Computed values

r²SCAN+rVV10 run on orthorhombic DyCo(CN)6·4H2O in Cmcm, orthorhombic finished: avg. Bader vol. (Dy) = 13.2 Å³, avg. Bader vol. (Co) = 7.7 Å³, avg. Bader vol. (C) = 10.3 Å³, avg. Bader vol. (O) = 18.8 Å³, avg. Bader vol. (N) = 19.8 Å³, avg. Bader vol. (H) = 2.1 Å³
DFT (r2SCAN) run on diamond cubic Si in Fd-3m, P on Si's site next to interstitial H finished: metastable double donor level (2+/+) above Ev = 0.16 eV
r²SCAN0 run on orthorhombic rhenium(VII) oxide in P212121, orthorhombic finished: enthalpy of formation = -1.50 eV/atom; vs measured: formation enthalpy -1245 kJ/mol (298 K)
DFT (r2SCAN) run on orthorhombic ruthenium tetraboride in Pmmn, orthorhombic, (110) surface finished: work function φ = 5.36 eV
r²SCAN+rVV10 and r²SCAN run on tetragonal sodium tetraphenylborate in I-42m, tetragonal finished: band center of the strongest IR absorption = 731 cm^-1, integrated molar absorption coefficient of the strongest IR band = 298 km/mol, total intensity of the IR-active modes = 1872 km/mol, highest polar longitudinal optical phonon frequency = 3196 cm^-1
DFT (r2SCAN) run on trigonal BiGeSbO6 in P-31c, trigonal finished: hull distance = 3 meV atom⁻¹, cohesive energy = 4.48 eV/atom, mass per unit volume = 7.23 g cm⁻³, formation enthalpy with spin-orbit coupling = -1.548 eV/atom
DFT (r2SCAN) run on Ca3V2O3S4 in P63 finished: total magnetic moment per atom = 0.17 μ_B/atom
DFT (r2SCAN) run on CaV2O6 in P-31m finished: VB1–VB2 splitting = 0.03 eV